Simulation summary

Crystal, Symmetry, Functional, Remark, Total magnetic moment per formula unit [μB]
LaBiSe3, Pnma, r²SCAN, -, 0.00
Sr3Zn2O4I2, No. 139, r2SCAN+rVV10, -, 0.00
ScTiCoPd5, No. 123, r²SCAN, the magnetic order is undecided, 1.40
Ac2SnO2S3, No. 62, r²SCAN, -, 0.00
Cr2MnGe, No. 123, r²SCAN, -, 3.50
MnWCo3, No. 9, GAM, another spin order may be lower, 5.72
Co2PtCu, No. 99, GGA-PBEsol, another spin order may be lower, 3.52
PbCrO3, R-3, r2SCAN+rVV10, -, 2.0
Fe2Al, No. 164, r²SCAN, -, 4.79
ReSeS, No. 216, r²SCAN, -, 0.00
Mg2In2Se4S, No. 164, r²SCAN, -, 0.00
AgCrMn3O8, C2/m, GGA-PBEsol, -, 0.00